Calculated properties

orthorhombic Ni3 Pd5 Se1 (Amm2, No. 38) by r2SCAN -> volumetric mass density 10.04 g/cm3, formation energy ΔE<sub>cp</sub> relative to the most competing phases 76 meV atom⁻¹, cohesive energy 4.14 eV per atom, DOS at E<sub>F</sub> 0.62 per eV per atom
tetragonal Ga1 Mg1 Pt4 (I4/mmm, No. 139) by r2SCAN -> volumetric mass density 16.06 g/cm3, formation energy ΔE<sub>cp</sub> relative to the most competing phases 55 meV atom⁻¹, cohesive energy 5.18 eV per atom, DOS at E<sub>F</sub> 0.68 per eV per atom
amorphous Al77Si23 oxide by r2SCAN+rVV10 (remark: a learned potential made the glass) -> specific mass 2.96 g/cm3
tetragonal Ir4 Ti3 W1 (I4/mmm, No. 139) by r2SCAN -> volumetric mass density 15.29 g/cm3, formation energy ΔE<sub>cp</sub> relative to the most competing phases 109 meV atom⁻¹, cohesive energy 7.02 eV per atom, DOS at E<sub>F</sub> 0.86 per eV per atom
Cs2GeSe3 (Cmce) by r2SCAN+rVV10 -> volumetric mass density 3.75 g/cm3, formation energy ΔE<sub>cp</sub> relative to the most competing phases 71 meV atom⁻¹, cohesive energy 3.29 eV per atom; vs experiment: Cs2GeSe3 (monoclinic): density 4.248 g/cm³ (calculated from X-ray cell)
PbZrO4 (P21) by r2SCAN -> volumetric mass density 7.87 g/cm3, formation energy ΔE<sub>cp</sub> relative to the most competing phases 29 meV atom⁻¹, cohesive energy 5.61 eV per atom
orthorhombic CrF<sub>5</sub> (chromium pentafluoride) (Pbcm, No. 57) by r2SCAN+U+rVV10 -> volumetric mass density 3.16 g/cm3, formation energy ΔE<sub>cp</sub> relative to the most competing phases -29 meV atom⁻¹
triclinic Nb2 Se9 (P-1, No. 2) by r2SCAN+rVV10 -> volumetric mass density 5.21 g/cm3, formation energy ΔE<sub>cp</sub> relative to the most competing phases -6 meV atom⁻¹, cohesive energy 4.03 eV per atom
Na2Sr4N (I41/amd) by r2SCAN -> volumetric mass density 2.61 g/cm3, formation energy ΔE<sub>cp</sub> relative to the most competing phases 45 meV atom⁻¹, cohesive energy 2.27 eV per atom, DOS at E<sub>F</sub> 0.63 per eV per atom
InGeSe (R-3m) by vdW-DF-cx -> volumetric mass density 5.41 g/cm3, formation energy ΔE<sub>cp</sub> relative to the most competing phases 9 meV atom⁻¹
Nb6AlSn (Pm-3) by r2SCAN -> volumetric mass density 8.09 g/cm3, formation energy ΔE<sub>cp</sub> relative to the most competing phases 23 meV atom⁻¹, cohesive energy 5.90 eV per atom, DOS at E<sub>F</sub> 1.29 per eV per atom
chalcopyrite ZnGeSb<sub>2</sub> (I-42d, No. 122) by r2SCAN+rVV10 -> volumetric mass density 5.64 g/cm3, formation energy ΔE<sub>cp</sub> relative to the most competing phases 14 meV atom⁻¹, cohesive energy 2.85 eV per atom
trigonal Bi2 Ca4 O9 (P-3c1, No. 165) by r2SCAN -> volumetric mass density 5.53 g/cm3, formation energy ΔE<sub>cp</sub> relative to the most competing phases 7 meV atom⁻¹, cohesive energy 4.82 eV per atom
monoclinic Ge4 Mo1 Nb1 Ti6 (C2/m, No. 12) by r2SCAN -> volumetric mass density 6.735 g/cm3, average nearest-neighbor distance 2.689 Å, unit-cell parameter a 8.453 Å, lattice constant b 7.010 Å, cell length c 6.718 Å, β (conventional cell) 108.3 deg
La3BiS3 (R3c) by r2SCAN+rVV10 -> volumetric mass density 6.51 g/cm3, formation energy ΔE<sub>cp</sub> relative to the most competing phases 57 meV atom⁻¹, cohesive energy 5.61 eV per atom
rhombohedral Ag1 O2 Y1 (R-3m, No. 166) by r2SCAN -> volumetric mass density 5.76 g/cm3, cohesive energy 5.65 eV per atom
rhombohedral Ba4 Ca3 Sr1 Te8 (R-3m, No. 166) by r2SCAN -> volumetric mass density 4.761 g/cm3, average nearest-neighbor distance 3.330 Å, unit-cell parameter a 9.563 Å, cell length c 23.49 Å, average distance from Sr to its 6 nearest neighbors 3.330 Å, average distance from Ca to its 6 nearest neighbors 3.274 Å
cubic Co4 Cu3 O12 Tl1 (Im-3, No. 204) by r2SCAN+U -> volumetric mass density 7.63 g/cm3, ΔE<sub>f</sub> with SOC -0.933 eV per atom
orthorhombic Co2 Si2 Ti1 Zr1 (Imma, No. 74) by r2SCAN -> volumetric mass density 6.160 g/cm3, average nearest-neighbor distance 2.421 Å, unit-cell parameter a 5.194 Å, lattice constant b 5.197 Å, cell length c 12.51 Å, average distance from Zr to its 9 nearest neighbors 2.748 Å
CaMgIn2O5 (Pbam) by r2SCAN -> volumetric mass density 5.72 g/cm3, cohesive energy 4.92 eV per atom
K2Sc6S9 (P-31m) by r2SCAN -> volumetric mass density 2.76 g/cm3, formation energy ΔE<sub>cp</sub> relative to the most competing phases 41 meV atom⁻¹, cohesive energy 5.17 eV per atom, DOS at E<sub>F</sub> 0.30 per eV per atom
orthorhombic Fe2 Mo1 O6 (Pbcn, No. 60) by r2SCAN+U -> volumetric mass density 4.45 g/cm3, formation energy ΔE<sub>cp</sub> relative to the most competing phases 73 meV atom⁻¹
orthorhombic Al4 As4 Cd1 S1 (Imm2, No. 44) by r2SCAN -> volumetric mass density 3.95 g/cm3, formation energy ΔE<sub>cp</sub> relative to the most competing phases 5 meV atom⁻¹, cohesive energy 3.66 eV per atom
tetragonal H1 Sn2 Ti6 (I4/mmm, No. 139), no spin by r2SCAN -> volumetric mass density 6.07 g/cm3, cohesive energy 4.48 eV per atom, DOS at E<sub>F</sub> 1.301 per eV per atom
cubic Al1 Mn8 Ti7 (Pm-3m, No. 221) by r2SCAN -> volumetric mass density 6.02 g/cm3, cohesive energy 4.05 eV per atom, DOS at E<sub>F</sub> 0.75 per eV per atom
cubic Bi1 Hf1 Ni1 (F-43m, No. 216) by r2SCAN+rVV10 -> volumetric mass density 12.51 g/cm3, formation energy ΔE<sub>cp</sub> relative to the most competing phases 142 meV atom⁻¹, cohesive energy 4.97 eV per atom, DOS at E<sub>F</sub> 0.55 per eV per atom
orthorhombic Ga3 In1 O20 Zn14 (Cmc2<sub>1</sub>, No. 36) by r2SCAN -> volumetric mass density 5.85 g/cm3, formation energy ΔE<sub>cp</sub> relative to the most competing phases 36 meV atom⁻¹, cohesive energy 4.04 eV per atom
rhombohedral Al7 As1 N2 P4 (R3m, No. 160) by r2SCAN -> volumetric mass density 2.778 g/cm3, average nearest-neighbor distance 2.174 Å, unit-cell parameter a 3.677 Å, first-shell ⟨d⟩ at the Al site 2.252 Å
AgHgBr3 (Cmc21) by r2SCAN+rVV10 (remark: elastically unstable) -> volumetric mass density 6.25 g/cm3
Pb2NiF6 (P-3m1) by r2SCAN+U+rVV10 -> volumetric mass density 8.39 g/cm3, formation energy ΔE<sub>cp</sub> relative to the most competing phases 42 meV atom⁻¹
TiTaO4 (Cmmm) by r2SCAN -> volumetric mass density 7.18 g/cm3, formation energy ΔE<sub>cp</sub> relative to the most competing phases -7 meV atom⁻¹, cohesive energy 7.15 eV per atom, DOS at E<sub>F</sub> 0.24 per eV per atom
orthorhombic Be2 Mg1 O3 (Cmc2<sub>1</sub>, No. 36) by r2SCAN -> volumetric mass density 3.06 g/cm3, formation energy ΔE<sub>cp</sub> relative to the most competing phases 56 meV atom⁻¹, cohesive energy 5.89 eV per atom